First-principles data

Calculations on HfTe in #129 with rev-vdW-DF2 yield a D(E) averaged from about 0.4 eV below to about 0.4 eV above E_F of 0.664 states/eV per atom. With MS-B86bl, we obtain for Cu3C in R-3c a D(E) averaged from about 0.4 eV below to about 0.4 eV above E_F of 0.487 states/eV per atom. With hybrid DFT (HSE06), we obtain for Ta3Nb4N7 in #139 a D(E) averaged from about 0.4 eV below to about 0.4 eV above E_F of 0.332 states/eV per atom. Calculations on MgPd2O3 in #71 with WC yield a D(E) averaged from about 0.4 eV below to about 0.4 eV above E_F of 0.483 states/eV per atom.